Calculated properties

1. TiCoRuAl intermetallic in F-43m: DFT (r2SCAN) one-dimensional r.m.s. amplitude of vibration of titanium atoms at 298 K 0.056 Å, one-dimensional r.m.s. amplitude of vibration of cobalt atoms at 298 K 0.058 Å, one-dimensional r.m.s. amplitude of vibration of ruthenium atoms at 298 K 0.050 Å, one-dimensional r.m.s. amplitude of vibration of aluminum atoms at 298 K 0.062 Å
2. CaMgPt intermetallic in Pnma: DFT (r2SCAN) one-dimensional r.m.s. amplitude of vibration of calcium atoms at 298 K 0.099 Å, one-dimensional r.m.s. amplitude of vibration of magnesium atoms at 298 K 0.099 Å, one-dimensional r.m.s. amplitude of vibration of platinum atoms at 298 K 0.094 Å
3. CaAg2 intermetallic in Imma: DFT (r2SCAN) one-dimensional r.m.s. amplitude of vibration of calcium atoms at 298 K 0.122 Å, one-dimensional r.m.s. amplitude of vibration of silver atoms at 298 K 0.131 Å
4. KPrPdO3 in C2/m: DFT (r2SCAN) one-dimensional r.m.s. amplitude of vibration of potassium atoms at 298 K 0.112 Å, one-dimensional r.m.s. amplitude of vibration of praseodymium atoms at 298 K 0.076 Å, one-dimensional r.m.s. amplitude of vibration of palladium atoms at 298 K 0.068 Å, one-dimensional r.m.s. amplitude of vibration of oxygen atoms at 298 K 0.092 Å
5. Ca2AlWO6 (calcium aluminum tungsten oxide) in P21/c: r2SCAN+U one-dimensional r.m.s. amplitude of vibration of calcium atoms at 298 K 0.081 Å, one-dimensional r.m.s. amplitude of vibration of aluminum atoms at 298 K 0.060 Å, one-dimensional r.m.s. amplitude of vibration of tungsten atoms at 298 K 0.051 Å, one-dimensional r.m.s. amplitude of vibration of oxygen atoms at 298 K 0.076 Å
6. Mg2Ag3SbO6 in P3112: DFT (r2SCAN) one-dimensional r.m.s. amplitude of vibration of silver atoms at 298 K 0.099 Å, one-dimensional r.m.s. amplitude of vibration of magnesium atoms at 298 K 0.077 Å, one-dimensional r.m.s. amplitude of vibration of antimony atoms at 298 K 0.061 Å, one-dimensional r.m.s. amplitude of vibration of oxygen atoms at 298 K 0.077 Å
7. trigonal lithium potassium sulfate: DFT (r2SCAN) one-dimensional r.m.s. amplitude of vibration of potassium atoms at 298 K 0.139 Å, one-dimensional r.m.s. amplitude of vibration of lithium atoms at 298 K 0.128 Å, one-dimensional r.m.s. amplitude of vibration of sulfur atoms at 298 K 0.103 Å, one-dimensional r.m.s. amplitude of vibration of oxygen atoms at 298 K 0.164 Å
8. BaN2H6Br2 in R-3m: r2SCAN+rVV10 one-dimensional r.m.s. amplitude of vibration of barium atoms at 298 K 0.130 Å, one-dimensional r.m.s. amplitude of vibration of nitrogen atoms at 298 K 0.155 Å, one-dimensional r.m.s. amplitude of vibration of hydrogen atoms at 298 K 0.229 Å, one-dimensional r.m.s. amplitude of vibration of bromine atoms at 298 K 0.138 Å
9. InMg2PN4 in Pmn21: DFT (r2SCAN) one-dimensional r.m.s. amplitude of vibration of magnesium atoms at 298 K 0.070 Å, one-dimensional r.m.s. amplitude of vibration of indium atoms at 298 K 0.066 Å, one-dimensional r.m.s. amplitude of vibration of phosphorus atoms at 298 K 0.054 Å, one-dimensional r.m.s. amplitude of vibration of nitrogen atoms at 298 K 0.068 Å
10. ZnBaOTe in P63mc: r2SCAN+rVV10 one-dimensional r.m.s. amplitude of vibration of barium atoms at 298 K 0.115 Å, one-dimensional r.m.s. amplitude of vibration of zinc atoms at 298 K 0.121 Å, one-dimensional r.m.s. amplitude of vibration of oxygen atoms at 298 K 0.117 Å, one-dimensional r.m.s. amplitude of vibration of tellurium atoms at 298 K 0.111 Å
11. YCoGe (yttrium cobalt germanide) in Pnma: DFT (r2SCAN) one-dimensional r.m.s. amplitude of vibration of yttrium atoms at 298 K 0.073 Å, one-dimensional r.m.s. amplitude of vibration of cobalt atoms at 298 K 0.080 Å, one-dimensional r.m.s. amplitude of vibration of germanium atoms at 298 K 0.073 Å
12. PtSnS4 (platinum tin sulfide) in C2/m: r2SCAN+rVV10 one-dimensional r.m.s. amplitude of vibration of platinum atoms at 298 K 0.069 Å, one-dimensional r.m.s. amplitude of vibration of tin atoms at 298 K 0.089 Å, one-dimensional r.m.s. amplitude of vibration of sulfur atoms at 298 K 0.085 Å
13. L12 Ir3Sc in Pm-3m: DFT (r2SCAN) one-dimensional r.m.s. amplitude of vibration of scandium atoms at 298 K 0.069 Å, one-dimensional r.m.s. amplitude of vibration of iridium atoms at 298 K 0.061 Å
14. Hf5Ge3 (hafnium germanide) in P63/mcm: DFT (r2SCAN) one-dimensional r.m.s. amplitude of vibration of hafnium atoms at 298 K 0.064 Å, one-dimensional r.m.s. amplitude of vibration of germanium atoms at 298 K 0.067 Å
15. PdZrF6 (palladium zirconium fluoride) in P-31c: DFT (r2SCAN) one-dimensional r.m.s. amplitude of vibration of palladium atoms at 298 K 0.098 Å, one-dimensional r.m.s. amplitude of vibration of zirconium atoms at 298 K 0.095 Å, one-dimensional r.m.s. amplitude of vibration of fluorine atoms at 298 K 0.135 Å
16. PtGeSe4 in C2/m: r2SCAN+rVV10 one-dimensional r.m.s. amplitude of vibration of platinum atoms at 298 K 0.072 Å, one-dimensional r.m.s. amplitude of vibration of germanium atoms at 298 K 0.090 Å, one-dimensional r.m.s. amplitude of vibration of selenium atoms at 298 K 0.086 Å